Simulation summary

crystal, space group, case, theory, remark, result
intermetallic Ba3Ag4Zn2, C2/m, -, r2SCAN, -, elastic stiffness C44 12.0 GPa; elastic stiffness C55 12.4 GPa; elastic stiffness C66 12.2 GPa; elastic stiffness C15 -5.1 GPa; elastic stiffness C25 -6.5 GPa; elastic stiffness C35 -5.2 GPa
lithium molybdenum bromide Li2MoBr6, R-3, -, r2SCAN+U+rVV10, -, CBM effective mass 1.20 m0
amorphous aluminum silicon lanthanum oxynitride (Al0.39Si0.39La0.22O0.956N0.493), -, -, a learned potential, -, mass density ρ_m 3.848 g/cm3; atomic number density 76.439 atoms/nm³; average cation coordination number 4.780
silver copper gallium oxide AgCuGa2O4, P-6m2, -, r2SCAN, -, ε_inf 5.55; ionic dielectric constant 4.71; RI 2.36; Δn 0.191; optical reflectivity at photon energies below E_g 0.163; electronic contribution to the polarizability 13.2 Å³ per formula unit
Al6Ge5, R-3c, "N on Ge's site, site 12c at 0 0 0.14, in the growth that favours it most", r2SCAN with HSE06 band edges, further charges may be stable, energy of defect formation with the Fermi level at the gap centre 3.39 eV
cadmium zinc sulfide CdZnS2, Pmc2_1, "N replacing S (NS), Wyckoff position 2b at (0.5, 0.35, 0.85)", r2SCAN with HSE06 band edges, -, N_unpaired (q = +2) 1; N_unpaired (q = +1) 0.00; N_unpaired (q = 0) 1; N_unpaired (q = -1) 0.00
titanium vanadium oxide Ti2VO6, Pnnm, -, r2SCAN+U shifted to the HSE06 gap, -, static refractive index n(0) 2.32; ε_inf 5.37; RI at 589 nm 2.41; birefringence Δn at long wavelengths 0.186; Δn(589 nm) 0.208; constringence 18
Mg2WPd9, P4/mmm, "Al substituting for Mg, 1 in 8", r2SCAN+SOC, -, average DOS within approximately ±0.4 eV of the Fermi level 0.587 states/eV per atom
lithium barium aluminum nitride LiBaAl3N4, P-1, -, HSE06, -, calculated minimum vertical gap between the valence and conduction bands 3.78 eV
potassium magnesium tin telluride K2MgSnTe4, I-42m, -, B3PW91, -, calculated minimum direct energy gap 2.257 eV
palladium thallium phosphide Pd3Tl2P, Cmcm, -, r2SCAN, -, D_calc 11.16 g/cm3; ΔE vs. competing phases 11 meV per atom; E_coh 3.65 eV/atom; D(E_F) 0.43 per eV per atom
intermetallic BaCaPt2Sn4, Amm2, -, r2SCAN, -, unscreened Drude plasma frequency ħω_p 4.24 eV; lowest bare plasma energy over all polarisations 3.83 eV; lowest-energy plasmon 12.37 eV; solar absorptance of an opaque sample 47 %; T_vis of a 10 nm film 30 %; spectral width of the indefinite-permittivity range 0.00 eV
orthorhombic barium metaniobate, C222_1, n-type carriers, r2SCAN + SOC, -, thermopower S with 1e+18 carriers/cm³ at 900 K -774 μV K⁻¹; thermopower S with 1e+19 carriers/cm³ at 900 K -576 μV K⁻¹; thermopower S with 1e+20 carriers/cm³ at 900 K -377 μV K⁻¹; thermopower S with 1e+21 carriers/cm³ at 900 K -177 μV K⁻¹
intermetallic BaPd2In, Pmmn, -, r2SCAN, -, electron occupation of the 5p subshell per barium atom 6.0; normalized first moment of the occupied Ba 5p projected density of states about E_F -13.84 eV; electron occupation of the 4d subshell per palladium atom 9.5; normalized first moment of the occupied Pd 4d projected density of states about E_F -2.78 eV; electron occupation of the 5s subshell per indium atom 1.3; normalized first moment of the occupied In 5s projected density of states about E_F -5.80 eV
barium strontium magnesium phosphide BaSrMgP2, Cmc2_1, at a temperature of 600 K, r2SCAN+rVV10, -, κ_ph 1.6 W/mK; lattice thermal conductivity without isotope scattering 1.6 W/mK; lattice contribution to the thermal conductivity with 100 nm grains 1.3 W/mK; lattice thermal diffusivity 1.1 mm²/s; C_V per unit volume 1.44 MJ/(m³ K); anharmonic phonon linewidth as a percentage of phonon frequency (weighted by heat capacity) 3.4
intermetallic TiRuAl, Cmcm, -, r2SCAN, -, G 96.4 GPa; Young modulus 245 GPa; Poisson's ratio ν 0.27; D_calc 6.64 g/cm3; inverse volume compressibility 175 GPa; universal anisotropic index 0.39
intermetallic Ba2Pd4AlSn, P-3m1, -, r2SCAN, -, calculated bandgap energy 0.00 eV
Ni2PdSe2, I4/mmm, -, r2SCAN, -, zz component of the Ni electric-field-gradient tensor in its principal axis system 2.98 ×10²¹ V/m²; η of the EFG at Ni 0.54; magnitude of e²qQ/h at the Ni site 11.7 MHz; Ni NQR frequency ν_NQR (highest line) 6.11 MHz
wurtzite ZnS, P63mc, +1.2% uniaxial strain along [11-20], PET-MAD-S 1.6 (machine-learned potential), -, "strain energy 0.773 meV per atom; uniaxial stress (+ tensile, − compressive) 1.064 GPa"
NaCl-type rubidium bromide, -, -, "AMSET without the carriers' screening of phonons (r2SCAN's bands fitted to HSE06's, with spin-orbit coupling)", -, "electron mobility at 900 K (AMSET) 4 cm² V⁻¹ s⁻¹; maximum n-type power factor at 900 K (AMSET) 1.4 μW/(cm K²); S (AMSET, n_e = 10¹⁹ cm⁻³, T = 900 K) -327 μV K⁻¹; peak dimensionless figure of merit for electron carriers at 900 K with an assumed phonon thermal conductivity κ_ph 0.11; AMSET-calculated n-type mobility at 900 K along the axis with the second-highest mobility 4 cm² V⁻¹ s⁻¹; polar optical phonon scattering rate of electrons in the pure crystal at 900 K 989.6 per ps"
AuInS2, P2/c, -, r2SCAN, -, magnitude of e²qQ/h at the S site 8.34 MHz; S NQR frequency ν_NQR (highest line) 4.40 MHz
strontium erbium copper sulfide SrErCuS3, Cmcm, -, r2SCAN, -, zz component of the Sr electric-field-gradient tensor in its principal axis system 2.28 ×10²¹ V/m²; η of the EFG at Sr 0.65; magnitude of e²qQ/h at the Sr site 16.8 MHz; Sr NQR frequency ν_NQR (highest line) 2.71 MHz; zz component of the Cu electric-field-gradient tensor in its principal axis system 1.24 ×10²¹ V/m²; η of the EFG at Cu 0.90
copper uranium oxide CuU3O10, P-1, -, r2SCAN, -, elastic stiffness C44 53.5 GPa; elastic stiffness C55 63.7 GPa; elastic stiffness C66 64.4 GPa; elastic stiffness C14 -15.4 GPa; elastic stiffness C15 11.4 GPa; elastic stiffness C16 -22.4 GPa
aluminum phosphide, P4_2/mnm, at a temperature of 300 K, r2SCAN, -, a-axis κ_ph within one 100 nm crystallite 19 W/mK; lattice contribution to the thermal conductivity along b within one grain of size 100 nm 19 W/mK; c-axis lattice thermal conductivity of a single 100 nm grain 28 W/mK